| Formula | Space group | Theory | Remark | Result |
|---|---|---|---|---|
| tetragonal Ag2AuTl2In4 | #139 | r²SCAN | - | cell volume (Z = 2) 450.2 Å³ |
| SmFe10Si2 | Immm | r²SCAN | - | unit cell volume 340.6 Å³; number of formula units Z 2 |
| trigonal Pt2Se3Te | #156 | PBE+D3(BJ) | - | unit-cell volume 124.7 Å³; number of atoms in the cell 6; volume per atom 20.79 Å³ |
| tetragonal CaY2Cu3 | #123 | r²SCAN | - | unit cell volume (Z = 1) 127.4 Å³ |
| tetragonal RhPtCd4 | #139 | GGA-PBEsol | - | conventional cell volume 247.4 Å³; number of formula units Z 2; volume per atom 20.62 Å³ |
| Hf2Pt9Ag | P4/mmm | r²SCAN | - | conventional cell volume (Z = 1) 191.4 Å³; volume per atom 15.95 Å³ |
| ZrTiAl6 | P4/mmm | AM05 | - | cell volume V 129.0 Å³; number of atoms in the cell 8 |
| 3R-MoSe2 | #160 | GFN1-xTB (tight binding) | doubtful: it relaxed to a cell whose proportions differ from the given one's by over 8% | cell volume (hexagonal axes) 181.6 Å³; number of formula units Z 3 |
| tetragonal NiCuAl2 | #123 | LDA | - | unit cell volume 47.49 Å³; number of atoms in the cell 4 |
| rhombohedral BaSr2Zn2Si2 | #166 | r2SCAN+rVV10 | - | volume of the conventional unit cell (hexagonal axes, Z = 3) 625.0 Å³ |
| trigonal HfRuBr6 | #162 | r2SCAN+rVV10 | - | cell volume (Z = 1) 227.4 Å³ |
| Ti6Al2O | P-3m1 | MACE-MPA-0 (machine-learned potential) | - | unit-cell volume 135.7 Å³; number of formula units Z 1; volume per atom 15.07 Å³ |
| In2Ag4BiSb | Amm2 | r²SCAN | - | cell volume V (Z = 4) 726.2 Å³ |
| cubic ZrOsIrGa | #216 | r²SCAN | - | unit cell volume 251.0 Å³; number of formula units Z 4; volume per atom 15.69 Å³ |
| Cs4Rb2ZnFeO5 | Cm | r2SCAN+U | - | volume of the unit cell (Z = 2) 632.3 Å³; volume per atom 24.32 Å³ |
| CaNb2O4 | Pbcn | r²SCAN | - | conventional cell volume (Z = 4) 352.2 Å³ |